Simulation summary

[r2SCAN] β-zinc metaphosphate (remark: without LO-TO splitting): highest zone-center phonon = 1326 cm-1
[r²SCAN+rVV10] vacancy-ordered double perovskite K2TiCl6 in Fm-3m (remark: has imaginary modes; without LO-TO splitting): highest zone-center phonon = 340 cm-1
[r2SCAN] IO6RhSr in P312 (remark: without LO-TO splitting): highest zone-center phonon = 671 cm-1
[HSE06] Mn2FeNi in Pmm2, at 6 GPa (remark: without LO-TO splitting): highest zone-center phonon = 344 cm-1
[HSE06] Ag2CuPt in Cmmm (remark: without LO-TO splitting): highest zone-center phonon = 214 cm-1
[rVV10] tellurium disulfide in C2, +2.25% shear strain between [001] and [010] (remark: doubtful: it relaxed to a cell whose proportions differ from the given one's by over 8%; without LO-TO splitting): highest zone-center phonon = 359 cm-1
[MACE-MPA-0 (machine-learned potential)] Br3K2Tl in Immm (remark: without LO-TO splitting): highest zone-center phonon = 105 cm-1
[PBEsol] Al3Mo2 in Fdd2 (remark: without LO-TO splitting): highest zone-center phonon = 457 cm-1